Computed values

w-BN, P = 16 GPa
functional: GGA-PBEsol
lowest optical phonon at the zone centre (negative if imaginary): 470.8 cm⁻¹
mean linear thermal expansion coefficient at 300 K: 1.286 10⁻⁶/K
thermal expansion coefficient across the c axis at 300 K: 1.280 10⁻⁶/K
thermal expansion coefficient along the c axis at 300 K: 1.298 10⁻⁶/K
mean Grüneisen parameter at 300 K: 0.764
heat capacity at constant pressure at 300 K: 15.320 J/(mol K)
experiment: BN (wurtzite (w-BN), P63mc) at ambient pressure: linear thermal expansion coefficient = 2.7 10⁻⁶/K; BN (wurtzite, P63mc) at ambient pressure: linear thermal expansion coefficient = 2.3 10⁻⁶/K (in the basal plane, 300 K), linear thermal expansion coefficient = 2.7 10⁻⁶/K (along c, 300 K), heat capacity = 16.63 J/(mol K) (298 K)

Be4SeS3 [P-43m]
functional: GGA-PBEsol
mean linear thermal expansion coefficient at 300 K: 6.144 10⁻⁶/K
mean Grüneisen parameter at 300 K: 0.820
heat capacity at constant pressure at 300 K: 148.56 J/(mol K)
entropy at 298.15 K: 133.84 J/(mol K)

tetragonal Au2 Pb1 Y2 [P42/mnm, #136]
functional: PBEsol, quasi-harmonic to first order, at constant pressure, with the electrons' part, if any
heat capacity at constant pressure at 300 K by PBEsol: 127.5 J/(mol K)

WSi [P-6m2]
functional: PET-OMAD-S (machine-learned potential)
lowest optical phonon at the zone centre (negative if imaginary): 350.4 cm⁻¹
mean linear thermal expansion coefficient at 300 K: 10.83 10⁻⁶/K
thermal expansion coefficient across the c axis at 300 K: 23.19 10⁻⁶/K
thermal expansion coefficient along the c axis at 300 K: -13.89 10⁻⁶/K
mean Grüneisen parameter at 300 K: 2.676
heat capacity at constant pressure at 300 K: 44.68 J/(mol K)

silver subfluoride (Ag2F)
functional: PET-OMAD-S (machine-learned potential)
entropy at 298.15 K: 116.91 J/(mol K)

trigonal ordered CdS0.5Te0.5 [P3m1, #156]
functional: GGA-PBEsol
lowest optical phonon at the zone centre (negative if imaginary): 29.90 cm⁻¹
mean linear thermal expansion coefficient at 300 K: 4.448 10⁻⁶/K
thermal expansion coefficient across the c axis at 300 K: 6.537 10⁻⁶/K
thermal expansion coefficient along the c axis at 300 K: 0.269 10⁻⁶/K
mean Grüneisen parameter at 300 K: 0.477
heat capacity at constant pressure at 300 K: 47.82 J/(mol K)

SrLaTiO4 [P4/nmm]
functional: PBEsol+DMFT at 600 K
magnetic ions' share of the states at the poorer edge of the gap by DMFT, taken as 0 if there is no gap or a wide band sets it: 0.0 %
electronic heat capacity coefficient by DMFT: 21.0 mJ/(mol K²)

monoclinic Hg2 Mo1 O4 [C2/c, #15]
functional: a learned potential, harmonic, on a structure that the potential relaxed and DFT didn't
ratio of the lowest phonon gap's upper edge to its lower (1 if there is no gap) by a learned potential: 1.05
zero-point energy by a learned potential: 55.7 meV per atom
vibrational entropy at 298 K by a learned potential: 223.3 J/(mol K)